Calculated properties

Crystal	Symmetry	System	Functional	Remark	Result	expt.
monoclinic CsRbLiSb (cesium rubidium lithium antimonide)	P21/m	-	r2SCAN	-	mean interatomic distance between cesium and its 15 nearest neighbouring atoms 4.189 Å; mean interatomic distance between rubidium and its 15 nearest neighbouring atoms 4.210 Å	-
monoclinic sodium hexafluoroscandate	P21/c	-	r2SCAN	-	ΔE_hull 0.0 meV atom⁻¹; energy of cohesion 4.77 eV atom⁻¹; D_calc 2.94 g/cm3	density 2.87 g/cm³ (β, X-ray density, X-ray diffraction)
orthorhombic Zr3TeO8(010)	Pca21	-	r2SCAN	-	surface energy γ 0.10 J m⁻²	-
PdTa4S8	P63/mmc	-	r2SCAN	-	per-atom electron population of the occupied Pd(4d) states 8.9; palladium 4d band centre (filled states only, Fermi level at zero) -3.17 eV; per-atom electron population of the occupied Ta(5d) states 3.9; per-atom electron population of the occupied S(3p) states 4.4; sulfur 3p band centre (filled states only, Fermi level at zero) -3.96 eV	-
monoclinic Ca-Ir-Al-Cd compound Ca2Ir2Al7Cd	P2/m	-	PET-MAD-S 1.6 (machine-learned potential)	-	volume per atom 19.5 Å³ per atom	-
tetragonal Sr-In-Ga compound SrIn4Ga3	P4/mmm	-	r2SCAN	-	density of states within about 0.4 eV of the Fermi energy 0.314 states/eV per atom	-
orthorhombic Sc-Zn-Al compound Sc3Zn3Al	Imm2	-	r2SCAN	-	formation enthalpy -0.39 eV atom⁻¹	-
orthorhombic SrLa3MgAlO8	Amm2	-	HSE06	-	calculated minimum vertical gap between the valence and conduction bands 4.26 eV; calculated SOC-corrected band gap 4.16 eV	-
HgZnSSe	P2221	(110) surface, 16.3 Å film	HISS	-	calculated smallest direct gap 2.112 eV	-
orthorhombic La-Rh-Al compound La3Rh2Al9	Immm	-	r2SCAN	-	rhodium electric field gradient (V_zz) -3.37 ×10²¹ V/m²; asymmetry parameter η of the Rh EFG tensor 0.89	-
Cu4Si	I4/m	-	r2SCAN	-	imaginary part of the interband dielectric function at 3 eV 12; imaginary part of the interband dielectric function at 5 eV 6.6	-
SrCuP	P-6m2	-	PBEsol	-	density of states within about 0.4 eV of the Fermi energy 0.261 states/eV per atom	-
monoclinic C6H4I2N2O2	P21/c	-	r2SCAN+rVV10	-	average Bader charge of C 0.06 e; average Bader charge of H 0.26 e; average Bader charge of O -0.48 e; average Bader charge of N -0.42 e; average Bader charge of I 0.19 e	-
orthorhombic Sr-Ca-Ag-Au compound SrCaAgAu	Amm2	-	r2SCAN	-	average Bader volume per Sr atom 21.2 Å3; average Bader volume per Ca atom 16.4 Å3; average Bader volume per Ag atom 35.8 Å3; average Bader volume per Au atom 39.4 Å3	-
Ca3Al2Sn4	C2/m	-	r2SCAN	-	calculated SOC-corrected band gap 0.00 eV	-
K4NaCuO2S	P4/mmm	-	r2SCAN+rVV10	-	potassium electric field gradient (V_zz) -5.35 ×10²¹ V/m²; asymmetry parameter η of the K EFG tensor 0.31; magnitude of the K quadrupole coupling constant 7.81 MHz; highest ν_NQR(K) 3.97 MHz; sodium electric field gradient (V_zz) -4.32 ×10²¹ V/m²; asymmetry parameter η of the Na EFG tensor 0.00	-
Rb₂Pt₃Se₄	Fmmm	K substituting for Rb, site fraction 1/8	HSE06	-	calculated widest gap in the density of states around E_F 2.004 eV; calculated E_LUMO − E_HOMO 2.004 eV	-
Ce (001) bonded to La-terminated La2SiO5 (010) (X1 oxyorthosilicate type)	-	-	r2SCAN+rVV10	this method failed its lab check	work of separation 1.40 J m⁻²; interfacial work of adhesion (bounded above by 2γ of the metal) 1.40 J m⁻²; equilibrium contact angle 92 deg	-
rhombohedral GaAlSbAs	R3m	-	r2SCAN+rVV10	-	formation enthalpy -0.30 eV atom⁻¹	-
hcp Ni	P63/mmc	+1.5% shear strain between [1-100] and [11-20]	HSE12	-	total magnetic moment per atom 0.98 μB/atom	unstrained Ni (fcc, Fm-3m): saturation moment per atom 0.604 μB
tetragonal Ag2BeSnTe4 (silver beryllium tin telluride)	I-42m	-	HSE06	-	calculated minimum vertical gap between the valence and conduction bands 0.30 eV; calculated SOC-corrected band gap 0.06 eV	-
CsPr(SO4)2	Pnna	-	r2SCAN	-	per-atom electron population of the occupied O(2p) states 4.9; centre of gravity of the occupied O 2p states with respect to the top of the valence band -2.55 eV	-
wurtzite-stannite Cu2CdGeS4	Pmn21	In on Cd's site	r2SCAN, against HSE06's band edges	-	E_C − E_D 0.07 eV; acceptor transition level relative to the valence band maximum 1.64 eV; distance of the deepest charge transition level from the closer band edge 0.07 eV	-
tetragonal ordered RhIn0.5Ga0.5	P4/mmm	-	r2SCAN+rVV10	-	D_calc 10.93 g/cm3; formation energy ΔE_cp relative to the most competing phases 9 meV atom⁻¹; energy of cohesion 4.96 eV atom⁻¹; DOS(E_F) 0.30 per eV per atom	-